Computed values

| crystal | symmetry | functional | result |
|---|---|---|---|
| Nb2CuAl3 | R-3m | r²SCAN+rVV10 | volume of the conventional unit cell (hexagonal axes, Z = 3) 269.8 Å³; volume per atom 14.99 Å³ |
| rock-salt CaO | Fm-3m | r2SCAN | unit cell volume (8 atoms) 110.2 Å³ |
| PbCd₃Se₂Te₂ | Cm | LDA | cell volume V 487.7 Å³; number of atoms in the cell 16 |
| Rb3WS4 | I-43m | r2SCAN | volume of the conventional unit cell (16 atoms) 513.8 Å³; volume per atom 32.12 Å³ |
| AlCu | R3̄m | PBEsol | volume of the unit cell (hexagonal axes, 6 atoms) 79.94 Å³ |
| ilmenite-type ZnTiO3 | R-3 | vdW-DF3-opt2 | conventional cell volume (hexagonal axes) 311.4 Å³; number of atoms in the cell 30 |
| LiNiOS | P3m1 | PBE | cell volume V 46.81 Å³; number of formula units Z 1; volume per atom 11.70 Å³ |
| hydroxyl topaz (Al₂SiO₄(OH)₂) | Pnma | BEEF-vdW | unit cell volume 370.0 Å³; number of formula units Z 4 |
| Zn(OH)₂·3H₂O | Cc | r²SCAN+rVV10 | conventional cell volume (56 atoms) 416.6 Å³; volume per atom 7.440 Å³ |
| Hf₂ZrNbN₄ | P6̄m2 | PBEsol | cell volume 89.96 Å³; number of atoms in the cell 8 |
| Ni₃Au₂In₂ | R3̄m | PBEsol | volume of the conventional unit cell (hexagonal axes, 21 atoms) 323.9 Å³ |
| TlCuAl2O4 | P-6m2 | PBE | unit cell volume 94.43 Å³; number of atoms in the cell 8; volume per atom 11.80 Å³ |